Calculated properties

## rhombohedral GaS (R-3m), chlorine-on-sulfur substitution
r2SCAN+rVV10 with HSE06 band edges results
emission FWHM at 300 K for hole capture in charge state -1: 0.45 eV

## hexagonal Hf2N2Se (P6_3/mmc), hafnium self-interstitial
r2SCAN with HSE06 band edges results
remark: further charges may be stable
FWHM at 300 K of the luminescence from electron capture by a centre of charge +4: 0.35 eV

## monoclinic FePS (P2_1/c), bromine-on-sulfur substitution
r2SCAN with HSE06 band edges results
emission FWHM at 300 K for hole capture in charge state 0: 0.24 eV

## tetragonal SrS3 (P-42_1m), sulfur vacancy, 4e Wyckoff site, (x, y, z) = (0.18, 0.68, 0.47)
r2SCAN with HSE06 band edges results
remark: further charges may be stable
FWHM at 300 K of the luminescence from electron capture by a centre of charge +1: 0.31 eV

## wurtzite AlN (P63mc), C on Al's site
r2SCAN with HSE06 band edges results
emission FWHM at 300 K for hole capture in charge state 0: 0.76 eV

## rhombohedral La3YO6 (R-3), zirconium-on-lanthanum substitution
r2SCAN with HSE06 band edges results
emission FWHM at 300 K for hole capture in charge state 0: 0.63 eV

## orthorhombic BeSiN2 (Pna21), Fe on Be's site
r2SCAN with HSE06 band edges results
FWHM at 300 K of the luminescence from electron capture by a centre of charge +1: 0.59 eV

## spinel Si3N4, carbon-on-nitrogen substitution
r2SCAN with HSE06 band edges results
FWHM at 300 K of the luminescence from electron capture by a centre of charge 0: 0.70 eV

## CuAu-I Ga0.5Al0.5As, aluminum vacancy
r2SCAN with HSE06 band edges results
remark: further charges may be stable
emission FWHM at 300 K for hole capture in charge state -3: 0.19 eV

## MoO3-II (P21/m), Ta on Mo's site
r2SCAN+rVV10 with HSE06 band edges results
remark: further charges may be stable
FWHM at 300 K of the luminescence from electron capture by a centre of charge 0: 0.67 eV

## Ge2SiS4 (P21/c), As on Ge's site, site 4e at 0.03 0.17 0.28
r2SCAN+rVV10 with HSE06 band edges results
remark: further charges may be stable
emission FWHM at 300 K for hole capture in charge state -1: 0.47 eV

## alpha-V2O5, molybdenum-on-vanadium substitution
r2SCAN+rVV10 with HSE06 band edges results
remark: further charges may be stable
emission FWHM at 300 K for hole capture in charge state 0: 0.52 eV

## dolomite CaMg(CO3)2 (R-3), Ca vacancy
r2SCAN with HSE06 band edges results
FWHM at 300 K of the luminescence from electron capture by a centre of charge -1: 0.91 eV

## monoclinic Sr2(CN2)Cl2 (C2/m), chlorine vacancy
r2SCAN with HSE06 band edges results
emission FWHM at 300 K for hole capture in charge state 0: 0.57 eV

## rhombohedral ordered Mg0.5Hg0.5O (R-3m), oxygen vacancy
r2SCAN with HSE06 band edges results
remark: further charges may be stable
FWHM at 300 K of the luminescence from electron capture by a centre of charge +1: 0.39 eV

## zinc-blende InP (F-43m), Ba on In's site
DD-RSH-CAM results
emission FWHM at 300 K for hole capture in charge state -1: 0.33 eV

## Ca6Bi2AsP (P21/c), Ca vacancy, site 4e at 0.36 0.2 0.05
r2SCAN+rVV10 with HSE06 band edges results
FWHM at 300 K of the luminescence from electron capture by a centre of charge -1: 0.33 eV

## monoclinic TaOI2 (C2/m), oxygen vacancy
r2SCAN+rVV10 with HSE06 band edges results
FWHM at 300 K of the luminescence from electron capture by a centre of charge +2: 0.41 eV

## Sr7Zr(BO3)6 (R-3), N on O's site, site 18f at 0.04 0.16 0.38
r2SCAN with HSE06 band edges results
FWHM at 300 K of the luminescence from electron capture by a centre of charge 0: 0.77 eV

## chalcopyrite-type ZnSiP2, arsenic-on-silicon substitution
r2SCAN with HSE06 band edges results
emission FWHM at 300 K for hole capture in charge state 0: 0.25 eV

## Zn2SnSe4 (I-4), Zn vacancy, site 2a at 0 0 0
r2SCAN+rVV10 with HSE06 band edges results
remark: further charges may be stable
FWHM at 300 K of the luminescence from electron capture by a centre of charge -1: 0.30 eV

## monoclinic AlNbO4 (C2/m), oxygen self-interstitial
r2SCAN with HSE06 band edges results
remark: further charges may be stable
emission FWHM at 300 K for hole capture in charge state -2: 0.69 eV

## orthorhombic Mg2SiO4 (Cmc2_1), nitrogen-on-oxygen substitution, at (0, 0.01, 0.25), Wyckoff 4a
r2SCAN with HSE06 band edges results
remark: further charges may be stable
FWHM at 300 K of the luminescence from electron capture by a centre of charge 0: 0.92 eV

## Dy2O3 (Ia-3), Cr on Dy's site, site 8a at 0 0 0
HSE results
FWHM at 300 K of the luminescence from electron capture by a centre of charge +1: 0.70 eV